DFT results

Q: What does r²SCAN with independent particles and HSE06's gap give for strontium magnesium hydride (Sr2Mg3H10) (C2/m)?
A: The Abbe no. is 20.3, the polarization-dependent absorption edge shift is 0.11 eV, the high-frequency dielectric constant ε∞ in the independent-particle approximation is 3.76, the maximum theoretical power conversion efficiency (PCE) of a solar absorber layer 500 nm thick is 0.0 % and the abs. coeff. (589 nm) is 0.00 per μm.